Q: What does PBE0 give for orthorhombic Sr2Na3SbO6 (Fddd)?
A: The optical permittivity ε_opt is 3.00, the wavenumber of the lowest optical phonon at the Γ point is 66 cm^-1 and the max. Gamma-point phonon frequency (incl. LO/TO splitting) is 600 cm^-1.

Task: estimate the r2SCAN and r2SCAN+rVV10 result for monoclinic PtGeSeS2 (C2/m).
Answer: optical permittivity ε_opt 7.35, vibrational part of the static dielectric constant 0.99, index of refraction 2.71, double refraction 0.567, below-bandgap Fresnel reflectance 0.212 and high-frequency polarizability α_∞ 18.3 Å³ per formula unit

Task: estimate the r2SCAN result for cubic RhF3 (Fd-3m).
Answer: optical permittivity ε_opt 3.71, vibrational part of the static dielectric constant 0.92, index of refraction 1.93, double refraction 0.000, below-bandgap Fresnel reflectance 0.100 and high-frequency polarizability α_∞ 7.67 Å³ per formula unit

Task: estimate the r2SCAN+U and HSE06 result for monoclinic Ca2VP3O11 (P21/c).
Answer: optical permittivity ε_opt 2.91, vibrational part of the static dielectric constant 8.10, index of refraction 1.70, double refraction 0.037, below-bandgap Fresnel reflectance 0.068 and high-frequency polarizability α_∞ 18.6 Å³ per formula unit

Q: What does r2SCAN give for orthorhombic Li2SiSe3 (Cmc21)?
A: The optical permittivity ε_opt is 4.73.

Q: What does HSE06 give for cubic GaIn7P8 (F-43m)?
A: The optical permittivity ε_opt is 9.11, the index of refraction is 3.02, the double refraction is 0.000, the below-bandgap Fresnel reflectance is 0.252 and the high-frequency polarizability α_∞ is 69.1 Å³ per formula unit.

Task: estimate the HSE06 result for orthorhombic Ru2BiLaO7 (Imma).
Answer: optical permittivity ε_opt 7.88, index of refraction 2.81, double refraction 0.218, below-bandgap Fresnel reflectance 0.225 and high-frequency polarizability α_∞ 23.4 Å³ per formula unit

Task: estimate the r2SCAN result for ferroelectric NbLiO3.
Answer: optical permittivity ε_opt 4.90
Measurements on NbLiO3 (R3c) find an electronic permittivity of 4.5 (single crystal, at 1060 nm, square of refractive index at 1.06 um).

Task: estimate the r2SCAN+U and HSE06 result for o-MnYO3.
Answer: optical permittivity ε_opt 4.92, vibrational part of the static dielectric constant 12.3, index of refraction 2.22, double refraction 0.085, below-bandgap Fresnel reflectance 0.143 and high-frequency polarizability α_∞ 7.69 Å³ per formula unit
When MnYO3 (hexagonal, P63cm) is measured, the refractive index is 4 (far infrared, 15 to 50 cm-1, far-infrared transmission).

Q: What does HSE06 give for ilmenite-type SnCaO3?
A: The optical permittivity ε_opt is 3.43, the index of refraction is 1.85, the double refraction is 0.082, the below-bandgap Fresnel reflectance is 0.089 and the high-frequency polarizability α_∞ is 7.14 Å³ per formula unit.

Task: estimate the HSE06 result for triclinic ZnS2O7 (P-1).
Answer: optical permittivity ε_opt 2.40, index of refraction 1.55, double refraction 0.028, below-bandgap Fresnel reflectance 0.047 and high-frequency polarizability α_∞ 10.1 Å³ per formula unit

Task: estimate the r2SCAN+U+rVV10 and HSE06 result for triclinic VO(SeO3)·H2O (P-1).
Answer: optical permittivity ε_opt 3.38, vibrational part of the static dielectric constant 6.99, index of refraction 1.84, double refraction 0.170, below-bandgap Fresnel reflectance 0.087 and high-frequency polarizability α_∞ 10.2 Å³ per formula unit

Task: estimate the r2SCAN and r2SCAN+rVV10 result for orthorhombic GeS2 (Fdd2).
Answer: optical permittivity ε_opt 4.84, vibrational part of the static dielectric constant 2.17, index of refraction 2.20, double refraction 0.195, below-bandgap Fresnel reflectance 0.140 and high-frequency polarizability α_∞ 10.2 Å³ per formula unit
Experimentally, it has a refractive index of 2.3 (orthorhombic, single crystal, greatest principal value, yellow light).

Task: estimate the r2SCAN and HSE06 result for Ba2Gd2Si4O13 (C2/c).
Answer: optical permittivity ε_opt 3.05, vibrational part of the static dielectric constant 7.41, index of refraction 1.75, double refraction 0.030, below-bandgap Fresnel reflectance 0.074 and high-frequency polarizability α_∞ 27.9 Å³ per formula unit

Q: What does HSE06 give for cubic spinel In5CuS8?
A: The optical permittivity ε_opt is 6.74, the index of refraction is 2.60, the double refraction is 0.000, the below-bandgap Fresnel reflectance is 0.197 and the high-frequency polarizability α_∞ is 48.4 Å³ per formula unit.

Task: estimate the B3LYP result for monoclinic Bi4O9B2 (P21/c).
Answer: optical permittivity ε_opt 4.56